Calculated properties

formula & space group & method & result \\
\hline
α-Bi₂Mg₃ & - & GGA-PBE & volume of the unit cell 145.6 Å³; number of atoms in the cell 5; volume per atom 29.11 Å³ \\
KMgSb & P4/nmm, tetragonal & r²SCAN+rVV10 & unit-cell volume (6 atoms) 188.3 Å³; volume per atom 31.39 Å³ \\
La3FeIn & P4mm & r²SCAN & volume of the conventional unit cell 146.1 Å³; number of atoms in the cell 5 \\
Al₅GaN₆ & P3m1, trigonal & GGA-PBEsol & cell volume (12 atoms) 127.6 Å³; volume per atom 10.63 Å³ \\